Computed values

Calculations on ZrHf3N4 in Pm-3m, cubic with isotropic Eliashberg theory in PBEsol yield an isotropic Migdal–Eliashberg critical temperature of 6.8 K. Calculations on Mn2CaBaO6 in P31c, trigonal with DFT (r2SCAN) yield a maximum local moment m_max of 2.42 μ_B, a volume magnetization μ_0M of 0.00 T and a magnetic energy difference ΔE = E_other − E_FM (lowest-energy other order) of -47.5 meV per magnetic atom.